Computed values

crystal; symmetry; functional; result
GdScIr4; F-43m, #216; PBEsol, quasi-harmonic to first order; "orientationally averaged linear TEC α at room temperature (GGA-PBEsol) 7.7 ppm/°C; linear thermal expansivity α averaged from 300 K to 1000 K using the PBEsol functional 8.0 ppm/°C; GGA-PBEsol mean Grüneisen coefficient at room temperature 2.15"
Li4Mg3HgAs4; P-43m; PBEsol, quasi-harmonic to first order; "orientationally averaged linear TEC α at room temperature (GGA-PBEsol) 17.3 ppm/°C; linear thermal expansivity α averaged from 300 K to 1000 K using the PBEsol functional 18.6 ppm/°C; GGA-PBEsol mean Grüneisen coefficient at room temperature 1.30"
Sr2AuAs; Fm-3m; PBEsol, quasi-harmonic to first order; "orientationally averaged linear TEC α at room temperature (GGA-PBEsol) 17.7 ppm/°C; linear thermal expansivity α averaged from 300 K to 1000 K using the PBEsol functional 18.0 ppm/°C; GGA-PBEsol mean Grüneisen coefficient at room temperature 1.65; isochoric thermal pressure coefficient at room temperature calculated with the PBEsol functional 2.53 MPa/K"
Yb2TlGe2; P4/mbm, #127; PBEsol, quasi-harmonic to first order; "orientationally averaged linear TEC α at room temperature (GGA-PBEsol) 19.2 ppm/°C; GGA-PBEsol mean Grüneisen coefficient at room temperature 1.62; isochoric thermal pressure coefficient at room temperature calculated with the PBEsol functional 2.96 MPa/K"
B2 MgTl; Pm-3m, #221; PBEsol, quasi-harmonic to first order; "orientationally averaged linear TEC α at room temperature (GGA-PBEsol) 30.0 ppm/°C; GGA-PBEsol mean Grüneisen coefficient at room temperature 2.02"
TbTl3; Pm-3m; PBEsol, quasi-harmonic to first order; "orientationally averaged linear TEC α at room temperature (GGA-PBEsol) 20.2 ppm/°C; GGA-PBEsol mean Grüneisen coefficient at room temperature 2.13; isochoric thermal pressure coefficient at room temperature calculated with the PBEsol functional 3.46 MPa/K"
Sc2HfSnB; P4/mmm, #123; PBEsol, quasi-harmonic to first order; "orientationally averaged linear TEC α at room temperature (GGA-PBEsol) 8.2 ppm/°C; linear thermal expansivity α averaged from 300 K to 1000 K using the PBEsol functional 9.0 ppm/°C; GGA-PBEsol mean Grüneisen coefficient at room temperature 1.33; isochoric thermal pressure coefficient at room temperature calculated with the PBEsol functional 2.52 MPa/K"
Sr2TiTaO6; I4/m, #87; PBEsol, quasi-harmonic to first order; "orientationally averaged linear TEC α at room temperature (GGA-PBEsol) 10.1 ppm/°C; linear thermal expansivity α averaged from 300 K to 1000 K using the PBEsol functional 11.4 ppm/°C; GGA-PBEsol mean Grüneisen coefficient at room temperature 1.94"
Li4ZrTiN4; P2, #3; PBEsol, quasi-harmonic to first order; "orientationally averaged linear TEC α at room temperature (GGA-PBEsol) 13.2 ppm/°C; linear thermal expansivity α averaged from 300 K to 1000 K using the PBEsol functional 15.9 ppm/°C; GGA-PBEsol mean Grüneisen coefficient at room temperature 1.43; isochoric thermal pressure coefficient at room temperature calculated with the PBEsol functional 4.40 MPa/K"